PET-OMAD-S (machine-learned potential) gives Be3Sn [P-6m2] a unit-cell volume of 55.99 Å³, a number of atoms in the cell of 4 and a volume per atom of 14.00 Å³.
r2SCAN gives Li2CaAg2P2 [R-3m] a unit cell volume (hexagonal axes) of 366.5 Å³ and a number of atoms in the cell of 21.
LAK gives zinc-blende InSb [F-43m] a cell volume V (8 atoms) of 301.0 Å³.
PBEsol gives Tl3IBr2 [Immm] a conventional cell volume (Z = 2) of 445.7 Å³ and a volume per atom of 37.15 Å³.